Calculated properties

[r²SCAN+U] RbMn(SO4)2 in C2/m: absolute value of eQV_zz/h at the manganese nucleus = 44.9 MHz, highest nuclear quadrupole resonance frequency of manganese = 13.4 MHz, main component V_zz of the EFG tensor at S = -3.32 ×10²¹ V/m², sulfur electric field gradient (EFG) asymmetry parameter = 0.53, absolute value of eQV_zz/h at the sulfur nucleus = 5.56 MHz, highest nuclear quadrupole resonance frequency of sulfur = 2.91 MHz
[r2SCAN] hexagonal Sc3Zr3FeSb2 in P-62m, no. 189: absolute value of eQV_zz/h at the antimony nucleus = 16.2 MHz, highest nuclear quadrupole resonance frequency of antimony = 4.86 MHz
[r²SCAN+U] triclinic CuZnP2O7 in P-1, no. 2: absolute value of eQV_zz/h at the zinc nucleus = 17.3 MHz, highest nuclear quadrupole resonance frequency of zinc = 5.01 MHz
[r2SCAN] tetragonal TaMoN in P4/nmm, no. 129: absolute value of eQV_zz/h at the molybdenum nucleus = 2.80 MHz, highest nuclear quadrupole resonance frequency of molybdenum = 0.840 MHz, main component V_zz of the EFG tensor at N = 0.90 ×10²¹ V/m², nitrogen electric field gradient (EFG) asymmetry parameter = 0.00, absolute value of eQV_zz/h at the nitrogen nucleus = 0.443 MHz, highest nuclear quadrupole resonance frequency of nitrogen = 0.333 MHz